tetragonal VH₂ (space group No. 139); r²SCAN; Bader partial charge averaged over V sites 1.27 e; Bader partial charge averaged over H sites -0.63 e
RbInI2 (space group R-3m); r²SCAN+rVV10; Bader partial charge averaged over Rb sites 0.81 e; Bader partial charge averaged over In sites 0.64 e; Bader partial charge averaged over I sites -0.73 e
tetragonal Sb₂OS₂ (space group No. 129); r²SCAN+rVV10; Bader partial charge averaged over Sb sites 1.54 e; Bader partial charge averaged over O sites -1.27 e; Bader partial charge averaged over S sites -0.91 e
B2 InTm; r²SCAN; Bader partial charge averaged over Tm sites 1.29 e; Bader partial charge averaged over In sites -1.29 e
monoclinic Ru₅NiNb₄ (space group No. 12); r²SCAN; Bader partial charge averaged over Nb sites 1.24 e; Bader partial charge averaged over Ni sites -0.49 e; Bader partial charge averaged over Ru sites -0.90 e
trigonal Zn₂Au₂CaSr (space group No. 164); r²SCAN; Bader partial charge averaged over Sr sites 1.42 e; Bader partial charge averaged over Ca sites 1.42 e; Bader partial charge averaged over Au sites -1.35 e; Bader partial charge averaged over Zn sites -0.07 e
Mg3Ru2PtSn3 (space group P-62m); r²SCAN; Bader partial charge averaged over Mg sites 1.59 e; Bader partial charge averaged over Ru sites -1.20 e; Bader partial charge averaged over Pt sites -2.24 e; Bader partial charge averaged over Sn sites -0.05 e
tetragonal Y₂GeWO₈ (space group No. 82); r²SCAN; Bader partial charge averaged over Y sites 2.32 e; Bader partial charge averaged over Ge sites 2.46 e; Bader partial charge averaged over W sites 3.06 e; Bader partial charge averaged over O sites -1.27 e